Computed values

We ran r²SCAN+rVV10 on VLiF3 [No. 14] and found that its unit cell volume (Z = 4) is 204.8 Å³.
When SnLiMg [No. 216] is calculated with PBEsol, the cell volume V is 256.9 Å³ and the number of atoms in the cell is 12.
When BiYBa2O6 [No. 12] is calculated with r2SCAN, the cell volume V (20 atoms) is 317.2 Å³.
We ran HSE06 on AgCu2Zn [No. 123] and found that its unit-cell volume is 56.02 Å³ and its number of atoms in the cell is 4.